| Formula | Space group | Method | Result |
|---|---|---|---|
| MoRhP | Pnma | r2SCAN | unit-cell volume (12 atoms) 162.6 Å³; volume per atom 13.55 Å³ |
| Sc2TeSe | P-6m2 | SCAN | unit-cell volume 91.90 Å³; number of formula units Z 1; volume per atom 22.97 Å³ |
| CsKSn2Cl6 | P4/mmm | PBEsol | unit-cell volume 331.7 Å³; number of atoms in the cell 10 |
| D019 MoCo3 | P63/mmc | r2SCAN | unit-cell volume 90.88 Å³; number of formula units Z 2 |
| rock-salt mercury selenide | - | PBEsol | unit-cell volume (Z = 4) 182.2 Å³ |
| AgCd2GaO4 | Pmn2_1 | r2SCAN+D4 | unit-cell volume 235.9 Å³; number of formula units Z 2; volume per atom 14.75 Å³ |
| FeSnCl4 | P2_1/c | r2SCAN+U+rVV10 | unit-cell volume 601.9 Å³; number of atoms in the cell 24 |
| InGa2Al2Sb5 | R3m | PBE | unit-cell volume (hexagonal axes) 940.8 Å³; number of atoms in the cell 30; volume per atom 31.36 Å³ |
| SrSbO3 | P2_1/c | r2SCAN | unit-cell volume (20 atoms) 286.2 Å³; volume per atom 14.31 Å³ |
| Sn5Te4 | P3m1 | r2SCAN+rVV10 | unit-cell volume (Z = 8) 2313 Å³ |
| MoZn3 | Pm-3m | PBEsol | unit-cell volume (4 atoms) 55.04 Å³; volume per atom 13.76 Å³ |
| LaBiInS4Cl | Cm | r2SCAN | unit-cell volume 385.6 Å³; number of formula units Z 2 |
| Ge4Te3Se | P2/c | r2SCAN+rVV10 | unit-cell volume (16 atoms) 413.9 Å³ |
| Nb2AuGa3 | P6_3/mmc | r2SCAN | unit-cell volume (Z = 2) 190.8 Å³ |
| Re2S3Se | P3m1 | rev-vdW-DF2 | unit-cell volume 108.2 Å³; number of formula units Z 1 |
| Pt3Au2Cu | C2/m | PET-MAD-S 1.6 (machine-learned potential) | unit-cell volume 185.2 Å³; number of formula units Z 2 |
| Ga4As3P | P-43m | PBE | unit-cell volume (8 atoms) 183.8 Å³ |
| zinc sulfate | P3_121 | r2SCAN | unit-cell volume (Z = 3) 234.9 Å³; volume per atom 13.05 Å³ |
| Ba2ScAgO4 | P4/mmm | PBEsol | unit-cell volume 139.9 Å³; number of formula units Z 1 |
| cubic Laves phase ScIr2 | - | PBEsol | unit-cell volume 392.9 Å³; number of formula units Z 8; volume per atom 16.37 Å³ |
| La6CSb2 | Fm-3m | MACE-MPA-0 (machine-learned potential) | unit-cell volume 1020 Å³; number of atoms in the cell 36; volume per atom 28.33 Å³ |
| BiTlSe3 | R3m | r2SCAN+D3(BJ) | unit-cell volume (hexagonal axes) 417.0 Å³; number of atoms in the cell 15 |
| SrH2CaO2BrCl | Cm | PBEsol | unit-cell volume 287.4 Å³; number of formula units Z 2 |
| Ti3Cu2Al | P4/mmm | LDA | unit-cell volume 83.42 Å³; number of atoms in the cell 6 |
| chalcopyrite cadmium germanium arsenide | I-42d | HSE06 | unit-cell volume 405.0 Å³; number of atoms in the cell 16; volume per atom 25.31 Å³ |
| rutile niobium dioxide | P4_2/mnm | r2SCAN | unit-cell volume (6 atoms) 70.62 Å³; volume per atom 11.77 Å³ |
| FeGaGe | Fddd | r2SCAN | unit-cell volume (48 atoms) 684.2 Å³ |
| PtIn2Te2Se2 | P-3m1 | r2SCAN+rVV10 | unit-cell volume 199.4 Å³; number of atoms in the cell 7 |
| Ag2SiSe2S | Cmc2_1 | r2SCAN | unit-cell volume (24 atoms) 558.9 Å³; volume per atom 23.29 Å³ |
| K2ThI6 | P-31m | r2SCAN+rVV10 | unit-cell volume (Z = 1) 433.8 Å³ |
| Ag2In7Ga3S16 | R3m | r2SCAN | unit-cell volume (hexagonal axes) 1837 Å³; number of atoms in the cell 84; volume per atom 21.87 Å³ |
| Al5P3As2 | R3m | GFN1-xTB (tight binding) | unit-cell volume (hexagonal axes, 30 atoms) 643.7 Å³ |